DFT results

DFT-LDA predicts that AlGe2TaO6 [Fm-3m] has a volume of the conventional unit cell of 439.1 Å³, a number of formula units Z of 4 and a volume per atom of 10.98 Å³.

SevenNet-0+D3(BJ) (machine-learned potential) gives Sn3S4Se2 [C2/m] a volume of the conventional unit cell (Z = 2) of 425.7 Å³.

MACE-MPA-0 (machine-learned potential) gives Sr2Cu2TiSe5 [C2/m] a volume of the conventional unit cell of 468.6 Å³, a number of atoms in the cell of 20 and a volume per atom of 23.43 Å³.

r2SCAN meta-GGA predicts that Y3ScGa12 [P4/mmm] has a volume of the conventional unit cell of 297.3 Å³ and a number of formula units Z of 1.

r2SCAN meta-GGA predicts that Ti2Ag5Au [Cmmm] has a volume of the conventional unit cell of 272.3 Å³, a number of atoms in the cell of 16 and a volume per atom of 17.02 Å³.

MACE-MPA-0 (machine-learned potential) predicts that AlGa2As3 [P3m1] has a volume of the conventional unit cell (Z = 1) of 141.3 Å³ and a volume per atom of 23.54 Å³.

r2SCAN meta-GGA gives Li2SeCl6 [P-31m] a volume of the conventional unit cell of 190.2 Å³ and a number of atoms in the cell of 9.

SevenNet-l3i5 (machine-learned potential) gives WMoN2 [Imm2] a volume of the conventional unit cell of 82.81 Å³, a number of atoms in the cell of 8 and a volume per atom of 10.35 Å³.